Calculated properties

Calculations on Zr8V (I4/mmm, #139) ((001) in-plane biaxial strain of +3%) with PBEsol+DMFT yield a Sommerfeld coefficient γ of 48.060 mJ/(mol K²). Calculations on BaNi2P4 (Fddd) with DFT-r2SCAN yield an E_hull of 25 meV atom⁻¹, a cohesive energy of 4.29 eV atom⁻¹, a N(EF) of 0.37 per eV per atom, a band-structure Sommerfeld coefficient γ_band of 6.02 mJ/(mol K²) and a ρ of 5.17 g/cm3. With PBEsol+DMFT, we obtain for Fe2YO (Imma, #74) (uniaxial [010] strain of -1%) (remark: doubtful: the result may have an error that comes from the set-up or the analysis) a Sommerfeld coefficient γ of 23.120 mJ/(mol K²). With r2SCAN+rVV10, we obtain for Tl2Te2Se3 (C2/m, #12) an E_hull of 73 meV atom⁻¹, a cohesive energy of 2.70 eV atom⁻¹, a N(EF) of 0.30 per eV per atom, a band-structure Sommerfeld coefficient γ_band of 4.97 mJ/(mol K²), a ρ of 6.92 g/cm3 and a formation enthalpy with spin-orbit coupling of -0.122 eV atom⁻¹. With a learned potential, quasi-harmonic to first order, at constant pressure, on a structure that the potential relaxed and DFT didn't, we obtain for La3Te4 (I-43d) a constant-pressure heat capacity at 300 K from a machine-learning potential of 175.7 J/(mol K). With DFT-r2SCAN, we obtain for Sc3Ga2Ge3 (I4cm) an E_hull of 35 meV atom⁻¹, a cohesive energy of 4.33 eV atom⁻¹, a N(EF) of 0.45 per eV per atom, a band-structure Sommerfeld coefficient γ_band of 8.40 mJ/(mol K²) and a ρ of 5.61 g/cm3. With first-order quasi-harmonic phonons in HSE06 (with r2SCAN's k-mesh correction), we obtain for LiBe2GaSe4 (I-4, #82) an orientationally averaged CLTE at T = 300 K calculated with HSE06 of 8.5 10⁻⁶/K, a mean linear thermal expansion coefficient from 300 to 1000 K calculated with HSE06 of 10.1 10⁻⁶/K, a thermodynamic Grüneisen parameter at 300 K calculated with the HSE06 hybrid functional of 0.86, a HSE06 thermal pressure coefficient at 300 K of 1.53 MPa/K, a KR (300 K, HSE06) of 59.2 GPa and a heat capacity at constant pressure at 300 K by HSE06 of 171.2 J/(mol K). With DFT-r2SCAN, we obtain for Sc4Rh5Zn (P4/mmm, #123) an E_hull of 16 meV atom⁻¹, a cohesive energy of 5.45 eV atom⁻¹, a N(EF) of 0.25 per eV per atom, a band-structure Sommerfeld coefficient γ_band of 5.9 mJ/(mol K²) and a ρ of 7.97 g/cm3. Calculations on Cs3K2ScF9 (P-3m1, #164) with DFT-r2SCAN yield an E_hull of 61 meV atom⁻¹, a cohesive energy of 4.18 eV atom⁻¹, a N(EF) of 0.43 per eV per atom, a band-structure Sommerfeld coefficient γ_band of 15.3 mJ/(mol K²) and a ρ of 3.71 g/cm3. With r2SCAN+rVV10, we obtain for amorphous HfO2-La2O3-Al2O3 (molar ratio 74.2:15.1:10.7) (remark: a learned potential made the glass) a vibrational entropy at 300 K of 2.50 k_B per atom and a zero point energy EZP of 66.9 meV atom⁻¹. With DFT-r2SCAN, we obtain for SrAgAuSn2 (I-4m2, #119) an E_hull of 21 meV atom⁻¹, a cohesive energy of 3.39 eV atom⁻¹, a N(EF) of 0.31 per eV per atom, a band-structure Sommerfeld coefficient γ_band of 3.65 mJ/(mol K²), a ρ of 8.20 g/cm3 and a formation enthalpy with spin-orbit coupling of -0.471 eV atom⁻¹. With DFT-r2SCAN, we obtain for Dy-211 (BaDy2CuO5) a constant-volume heat capacity (Cv, 50 K) of 38.7 J/(mol K), a constant-volume heat capacity (Cv, 100 K) of 92.7 J/(mol K), a constant-volume heat capacity (Cv, 200 K) of 159.3 J/(mol K), a constant-volume heat capacity (Cv, 298 K) of 188.1 J/(mol K), a constant-volume heat capacity (Cv, 600 K) of 214.2 J/(mol K) and a constant-volume heat capacity (Cv, 1000 K) of 220.5 J/(mol K). With PBEsol+DMFT, we obtain for TiV2S4Se2 (P-3m1, #164) a Sommerfeld coefficient γ of 33.570 mJ/(mol K²). Calculations on La3YBi2 (P-4m2, #115) with r2SCAN+rVV10 yield an E_hull of 44 meV atom⁻¹, a cohesive energy of 4.54 eV atom⁻¹, a N(EF) of 0.76 per eV per atom, a band-structure Sommerfeld coefficient γ_band of 10.74 mJ/(mol K²), a ρ of 7.62 g/cm3 and a formation enthalpy with spin-orbit coupling of -0.836 eV atom⁻¹. Calculations on hcp In (P63/mmc) with DFT-r2SCAN yield a cohesive energy of 2.39 eV atom⁻¹, a N(EF) of 0.44 per eV per atom, a band-structure Sommerfeld coefficient γ_band of 1.04 mJ/(mol K²) and a ρ of 7.21 g/cm3. Experiment gives In (I4/mmm) a cohesive energy of 2.52 eV per atom (0 K) and a Sommerfeld coefficient of 1.66 mJ/(mol K²). Experiment gives In (distorted fcc, I4/mmm) a density of 7.3 g/cm³. Calculations on Hf3ZrC2 (R-3m) (element: Hf) with a learned potential, harmonic, on a structure that the potential relaxed and DFT didn't yield an upper-to-lower edge frequency ratio of the lowest phonon band gap (machine-learning potential, 1 if no gap) of 2.18, a vibrational zero-point energy calculated with a machine learning force field of 54.0 meV atom⁻¹, a MLIP vibrational entropy S_vib at 298 K of 154.2 J/(mol K), a MLIP-predicted mean hafnium phonon frequency of 137 cm^-1 and an rms displacement of Hf along one axis at 298 K from a machine-learned potential of 0.059 Å.